Within r2SCAN+rVV10, a rock-salt InTe(111)/Heusler Co₂MnSn(111) stack is found to have a work per unit area to separate the interface into two free surfaces of 3.01 J m⁻², a closest atomic contact across the interface of 2.54 Å and a ΔΦ (InTe relative to Co₂MnSn) of 0.84 eV.

Within r2SCAN, PtSc₂Si (P2₁/m) is found to have a CIE 1976 lightness of 78, a CIE a* of -2, a b* of 9 and a C* (CIELAB color) of 10.